Calculated properties

monoclinic Cu2CdHfO4 [C2/m, monoclinic] by MACE-MPA-0 (machine-learned potential) → volume of the conventional unit cell 236.5 Å³, number of formula units Z 2
tetragonal RbKMg2As2 [P4mm, tetragonal] by PBEsol+D3(BJ) → volume of the conventional unit cell (6 atoms) 154.0 Å³
orthorhombic Fe3NiB4 [Imm2, orthorhombic] by PBEsol → volume of the conventional unit cell (Z = 2) 124.4 Å³
monoclinic CdHgZn2S3Se [Cm, monoclinic] by vdW-DF-cx → volume of the conventional unit cell (16 atoms) 376.1 Å³, volume per atom 23.51 Å³
orthorhombic V2Co3Pt3 [Pmmm, orthorhombic] by r2SCAN → volume of the conventional unit cell 104.9 Å³, number of formula units Z 1
trigonal Zn3Ga3Si2TaO14 [P321, trigonal] by r2SCAN → volume of the conventional unit cell (Z = 1) 253.7 Å³
Nb3MoN3 [Immm] by LDA → volume of the conventional unit cell (14 atoms) 156.8 Å³
tetragonal CaTa2Rh3 [P4/mmm, tetragonal] by r2SCAN → volume of the conventional unit cell 106.3 Å³, number of formula units Z 1